Calculated properties

According to hybrid DFT (HSE06), Hg2Mg4SeTe5 (P3m1) (-0.8% uniaxial strain along [11-20]) has a calculated smallest direct gap of 0.681 eV.

According to DD-r2SCANH, BiGeSeTe<sub>2</sub> (C2, monoclinic) (under biaxial strain of +1% in the (001) plane, other dimensions fixed) has a calculated smallest direct gap of 0.816 eV.

At the DFT (LDA) level, AuFRb<sub>2</sub> (R-3m, rhombohedral) shows a calculated smallest direct gap of 2.587 eV.

At the HISS+SOC level, Hg3Zn2S5 (R3m) (on the lattice of Hg3Zn2Se5) shows a calculated smallest direct gap of 1.135 eV.